With r²SCAN, we obtain for Mn2GaGe [I4mm] a log moment slope with log volume of 1.02 and a hydrostatic bulk modulus of 70.7 GPa. With r²SCAN, we obtain for Ta₃V₂Ge₃ [P6₃/mcm, no. 193] a log moment slope with log volume of 19.0 and a hydrostatic bulk modulus of 185 GPa. Calculations on Ti₂Ni₃In₂ [R-3m, no. 166] with r²SCAN yield a log moment slope with log volume of 1.33 and a hydrostatic bulk modulus of 123 GPa. With r²SCAN, we obtain for Sc₂MnFeGe₂C [Cm, no. 8] a log moment slope with log volume of 1.84 and a hydrostatic bulk modulus of 110 GPa. Calculations on ScZrMn4 [F-43m] with r²SCAN yield a log moment slope with log volume of 1.30 and a hydrostatic bulk modulus of 72.8 GPa. With r²SCAN, we obtain for Sr2Cu2CoO2S2 [I4/mmm] a log moment slope with log volume of 0.09 and a hydrostatic bulk modulus of 86.0 GPa. With r²SCAN, we obtain for EuAuIn₂ [Cmcm, no. 63] a log moment slope with log volume of 0.05 and a hydrostatic bulk modulus of 60.1 GPa. Calculations on Ti₈CoNi₃ [P4/mmm, no. 123] with r²SCAN yield a log moment slope with log volume of 2.43 and a hydrostatic bulk modulus of 148 GPa.